Task: estimate the r2SCAN result for Hf3Zr3FeTe2 (P-62m).
Answer: total magnetic moment 1.45 μB/formula unit

Task: estimate the r2SCAN result for In2Ti3ZrN2 (P3m1).
Answer: net magnetic moment 0.00 μB per formula unit

Task: estimate the r2SCAN result for Al2MnGeO6 (R3) (remark: other calculations of this phase find no net moment).
Answer: total magnetic moment per formula unit 5.0 μB

Task: estimate the HSE06 result for TmWO4Cl (P-1) (remark: 4f moments left out).
Answer: total magnetic moment 0.00 μB per formula unit

Q: What does HSE06 give for Fe2BeSi (P4/mmm) (remark: doubtful: it relaxed to a cell whose proportions differ from the given one's by over 8%; other calculations of this phase find no net moment)?
A: The magnetic moment is 5.06 μB/formula unit.

Q: What does r2SCAN give for RuVSr3O7 (I4mm)?
A: The total magnetic moment is 0.00 μB/formula unit.

Q: What does HSE06 give for Sn2Sc2Mg2O9 (P3c1)?
A: The total spin moment is 0.00 μB per formula unit.

Task: estimate the PBE+U result for SnMn3Cs2F12 (R-3m) (remark: another spin order may be lower).
Answer: total magnetic moment 5.00 μB/formula unit

Task: estimate the r2SCAN result for Cu2BaS2 (P-3m1).
Answer: net magnetic moment per formula unit 0.00 μB

Task: estimate the LDA result for OsS2I12 (C2/m) (remark: another spin order may be lower).
Answer: total spin moment per formula unit 1.59 μB

Task: estimate the r2SCAN result for Pt3Ag2 (I4/mmm).
Answer: total magnetic moment per formula unit 0.00 μB

Q: What does r2SCAN+U give for CuV6O15 (P-1)?
A: The total spin moment is 0.00 μB per formula unit.

Q: What does rSCAN give for IrCoAl2 (P4/mmm)?
A: The net moment per formula unit is 0.34 μB.

Task: estimate the HSE06+D3 result for Bi2Mg2Li4KSb (R3m).
Answer: total magnetic moment per formula unit 0.00 μB

Q: What does optPBE-vdW give for Co4NbTi (P4122) (remark: another spin order may be lower)?
A: The magnetic moment is 1.42 μB per formula unit.

Task: estimate the r2SCAN result for Nb2TiC2 (R-3m).
Answer: magnetic moment per formula unit 0.00 μB

Q: What does r2SCAN+U+rVV10 give for Mn3WO6 (R3)?
A: The total spin moment is 5.0 μB per formula unit.

Q: What does r2SCAN give for Sc2Hf2GeSi2Se (Cmcm)?
A: The magnetic moment per formula unit is 0.00 μB.

Q: What does vdW-DF give for MoPF (P-6m2)?
A: The magnetic moment is 0.27 μB per formula unit.

Q: What does r2SCAN give for Ni5PtCoFe5 (Cm) (remark: another spin order may be lower)?
A: The total magnetic moment per formula unit is 19.99 μB.

Task: estimate the r2SCAN result for Ni3Lu4O9 (P-1) (remark: the magnetic order is undecided).
Answer: total spin moment per formula unit 2.00 μB

Q: What does r2SCAN give for potassium fluorozirconate (K2ZrF6) (Pmn21)?
A: The total magnetic moment is 0.00 μB per formula unit.

Task: estimate the r2SCAN+D4 result for TaAgSe3 (Cmcm).
Answer: magnetic moment per formula unit 0.00 μB

Task: estimate the r2SCAN result for rubidium tetracyanoplatinate (Rb2Pt(CN)4) (Imma).
Answer: net moment per formula unit 0.00 μB